Simulation summary

| Compound | Space group | Case | Theory | Remark | Result |
|---|---|---|---|---|---|
| RbEu2Br5 | I4/mcm, tetragonal | - | DFT-HSE06 | - | theoretical bandgap 3.27 eV |
| Ir2PdSi2 | P4/mbm, tetragonal | - | r2SCAN+rVV10 | - | theoretical bandgap 0.00 eV |
| 4H-zinc(II) sulfide | P63mc, hexagonal | Zn self-interstitial | DFT-HSE06 | further charges may be stable | no-phonon line energy for hole trapping by the defect in charge state +1 2.32 eV; lattice reorganization energy λ (h⁺ capture, initial q = +1) 0.82 eV; free-to-bound emission peak (radiative hole capture, initial q = +1) 1.50 eV; FWHM at 300 K of the luminescence from hole capture by a centre of charge +1 0.50 eV |
| C11H21NO4 | P21, monoclinic | - | r2SCAN+rVV10 | - | nearest-neighbour bond length d(H–O) 0.98 Å; nearest-neighbour bond length d(C–H) 1.09 Å; nearest-neighbour bond length d(C–O) 1.23 Å; nearest-neighbour bond length d(C–N) 1.36 Å |
| Cd2InSbO6 | R3, rhombohedral | - | MACE-MPA-0 (machine-learned potential) | - | elastic stiffness c44 55.70 GPa; νH 0.318; longitudinal acoustic velocity (polycrystalline average) 5.558 km/s; speed of sound (shear waves, polycrystal) 2.874 km/s; Debye temperature ΘD from the average sound velocity 407.3 K |
| MnSi2O5 | C2/c, monoclinic | - | r2SCAN+U | - | modulus of rigidity (G) 71.8 GPa; Young's modulus of elasticity 187 GPa; ν 0.30; ρ_calc 4.08 g/cm^3; modulus of hydrostatic compression 137 GPa; Ranganathan–Ostoja-Starzewski anisotropy index 4.2 |
| LaIrGe | P213, cubic | - | DFT-r2SCAN | - | ⟨V_Bader⟩(La) 22.7 Å³; ⟨V_Bader⟩(Ir) 26.9 Å³; ⟨V_Bader⟩(Ge) 19.3 Å³ |
| CaPdTeO6 | P-31c, trigonal | n-type carriers | HSE06 + spin-orbit coupling | - | (S²σ/τ)_max at T = 300 K 21 ×10¹⁰ W/(m K² s); (S²σ/τ)_max at T = 600 K 26 ×10¹⁰ W/(m K² s); (S²σ/τ)_max at T = 900 K 26 ×10¹⁰ W/(m K² s) |